Sr2Zn4Ga (P21/m)
functional: r2SCAN
width of the energy range where the principal components of Re ε differ in sign: 0.00 eV
mean imaginary part of the interband dielectric function from 800 to 2500 nm: 48

ScAlN2 (Pna21)
functional: r2SCAN
theoretical smallest valence-to-conduction band separation at the same k-point: 3.47 eV

CeRbS4Ti (No. 11)
functional: HSE06
theoretical smallest valence-to-conduction band separation at the same k-point: 3.12 eV

AsC2GaV4 (No. 187)
functional: r2SCAN
C11: 339 GPa
C12: 96.5 GPa
C13: 143 GPa
C33: 328 GPa
C44: 164 GPa

S4Sc3 (No. 139)
functional: r2SCAN
occupation n_3d per Sc atom: 1.8
occupation n_3p per S atom: 4.8
barycentre of the filled part of the S 3p band referenced to the Fermi energy: -4.28 eV

As4HgMgSn2 (No. 82), Sb substitutional on Sn, crystallographic site 2d, (x, y, z) = (0, 0.5, 0.75)
functional: HSE06
(0/+) CTL above the VBM: 0.46 eV
(0/+) CTL below the CBM: 0.00 eV

Ag4Pd3Sr2 (No. 69)
functional: r2SCAN
volume per atom: 20.4 Å³ per atom

interface between Ta (110) and PtCoO2 (11−20)
functional: r²SCAN+rVV10
remark: this method failed its lab check
interfacial work of separation: 4.50 J m⁻²
work of adhesion (limited to the metal's work of cohesion): 4.50 J m⁻²
angle of contact: 55 deg

InS (No. 194)
functional: r²SCAN+rVV10
C11: 83.0 GPa
C12: 30.6 GPa
C13: 13.2 GPa
C33: 31.1 GPa
C44: 11.0 GPa

Co4GeMn2Si (No. 123)
functional: HSE06
total magnetic moment per atom: 1.28 Bohr magnetons per atom

TaN (11-20) (P-6m2)/orthorhombic MgSiN2 (010)
functional: r²SCAN+rVV10
d_min (film–substrate): 1.99 Å
dipole potential step across the interface: 0.16 eV

AgGa4PtY2 (No. 38)
functional: r2SCAN
ΔHf: -0.76 eV atom⁻¹

AuNbO8P2 (No. 12)
functional: r2SCAN
average electronic dielectric constant: 3.34

BiFe2O (No. 141)
functional: r2SCAN
ΔHf: -0.31 eV atom⁻¹

C7H8O (No. 4)
functional: r²SCAN+rVV10
distance to the convex hull: 156 meV/atom
cohesive energy per atom: 4.88 eV atom⁻¹
density ρ: 1.27 g/cc

Ag2CaSb2Sr (No. 164)
functional: r²SCAN+rVV10
bulk modulus: 46.5 GPa